First-principles data

SnSe doped to 10^19 cm⁻³ with sodium and grown at 450 °C with the anion chemical potential a fraction 1 of the way from the anion-poor to the anion-rich limit | Our DFT code (r²SCAN) | log10 of the holes per cm³: 19.89 | acceptor level: 0.00104 eV | log10 of the compensating charge per cm³: 13.17 | supersaturation: -0.281 eV
4H-SiC, doped with 10^17.7 cm⁻³ Al, grown at 2200 °C with anion share 0 | VASP (PBEsol) | log10 of the holes per cm³: 17.22 | acceptor level: 0.160 eV | log10 of the solubility per cm³: 20.37 | supersaturation: -1.65 eV
WS2 grown in a hydrogen ambient (10^−3.5 bar, 1000 °C, anion share 0.8) with Ta at a doping level of 10^20.6 cm⁻³ and given a post-growth anneal at 425 °C | HSE06 defect energies with mass action (remark: hydrogen from H2 or its compound with the anion, whichever gives it the lower chemical potential) | log10 of the holes per cm³: 20.60 | log10 of the solubility per cm³: 20.68 | supersaturation: -0.0560 eV
Ge grown at 750 °C and doped with Ga to 10^20.3 cm⁻³ | HSE (25% exact exchange in Si, 33% in Ge) defect energies with mass action | log10 of the holes per cm³: 20.30